Computed values

Formula & Space group & Case & Functional & Energy of adsorption of oxygen from D4-corrected HSE06 [eV] & Energy of adsorption of sulfur from D4-corrected HSE06 [eV] & Difference in adsorption energies ΔE$_{ads}$(O) − ΔE$_{ads}$(S) from D4-corrected HSE06 [eV] \\
\hline
Ga2SiTe & I-42d & (110) surface & the study of adsorption in HSE06+D4 (starting from r2SCAN+rVV10's structures) & -0.13 & -0.64 & 0.509 \\